{"compound": "TiPdZn2", "space_group": "P4/mmm", "method": "PBEsol", "conventional cell volume (Z = 1) [Å³]": 57.56, "volume per atom [Å³]": 14.39}
{"compound": "La4Se5Y", "space_group": "I4/m", "method": "SevenNet-l3i5 (machine-learned potential)", "cell volume V [Å³]": 552.0, "number of formula units Z": 2, "volume per atom [Å³]": 27.60}
{"compound": "Mg8AuAl2", "space_group": "Immm", "method": "r²SCAN", "unit cell volume (22 atoms) [Å³]": 451.7, "volume per atom [Å³]": 20.53}
{"compound": "Rh2Si", "space_group": "Pnma", "method": "optB88-vdW", "volume of the unit cell (Z = 4) [Å³]": 162.2}
{"compound": "C4MnNO5", "space_group": "C2/c", "method": "r2SCAN+D3(BJ)", "cell volume V [Å³]": 655.9, "number of formula units Z": 4}
{"compound": "AsNaSe2", "space_group": "R3m", "method": "HSE06", "volume of the conventional unit cell (hexagonal axes, 12 atoms) [Å³]": 277.7}
{"compound": "AlAsGaN", "space_group": "P3m1", "method": "HSE06", "conventional cell volume (Z = 2) [Å³]": 130.0}
{"compound": "Al2NiZr5", "space_group": "I4/mcm", "method": "r2SCAN+rVV10", "unit-cell volume [Å³]": 631.4, "number of atoms in the cell": 32}
{"compound": "H3Tb", "space_group": "Fm-3m", "method": "r²SCAN", "unit cell volume [Å³]": 138.9, "number of formula units Z": 4}
{"compound": "C6H5IN2", "space_group": "P-1", "method": "PET-MAD-S 1.6+D3(BJ) (machine-learned potential)", "volume of the unit cell [Å³]": 360.3, "number of atoms in the cell": 28}
{"compound": "I2Te", "space_group": "Pnnm", "method": "r²SCAN", "cell volume [Å³]": 253.1, "number of formula units Z": 2, "volume per atom [Å³]": 42.19}
{"compound": "CdCu2SSe3Si", "space_group": "Cm", "method": "PBEsol", "unit cell volume (Z = 2) [Å³]": 337.9}
{"compound": "CoCrGe", "space_group": "P-62m", "method": "r²SCAN", "remark": "doubtful: it relaxed to a cell whose proportions differ from the given one's by over 8%", "cell volume V [Å³]": 117.4, "number of formula units Z": 3}
{"compound": "CdS2Se2Zn3", "space_group": "P3m1", "method": "Stillinger-Weber (force field)", "cell volume V [Å³]": 178.9, "number of atoms in the cell": 8, "volume per atom [Å³]": 22.37}
{"compound": "ThPd2H2", "space_group": "P6/mmm", "method": "MACE-MPA-0 (machine-learned potential)", "conventional cell volume [Å³]": 68.02, "number of atoms in the cell": 5}
{"compound": "Hg2AsBr", "space_group": "R3m", "method": "PET-MAD-S 1.6 (machine-learned potential)", "unit cell volume (hexagonal axes, 12 atoms) [Å³]": 382.7, "volume per atom [Å³]": 31.89}